CaAu3Ga4 (space group No. 123); r2SCAN; bulk modulus: 84 GPa
Ti3P (space group P42/n), (210) surface; r2SCAN; work function: 3.31 eV
ErRuGa3 (space group No. 221); r2SCAN; interband ε2 (0.5 eV): 42; interband ε2 (0.75 eV): 24; interband ε2 (1 eV): 17; interband ε2 (1.25 eV): 18; interband ε2 (1.5 eV): 22; interband ε2 (2 eV): 24
Ba4Mn3ScO12 (space group No. 166), at 300 K; r²SCAN+U; frequency below which heat is carried (50%): 57 cm-1; frequency below which heat is carried (90%): 203 cm-1